Calculated properties

| formula | symmetry | case | theory | remark | density of states within about 0.2 eV of the Fermi energy [states/eV per atom] |
|---|---|---|---|---|---|
| In<sub>4</sub>NP<sub>3</sub> | #160 | (0001) biaxial strain, ε = +1% | BLYP | doubtful: the average over energy may be far from the value at the Fermi level itself, and can even change the other way | 0.058 |
| As<sub>2</sub>GaIn<sub>3</sub>Sb<sub>2</sub> | #12 | - | DFT (r2SCAN) | - | 0.486 |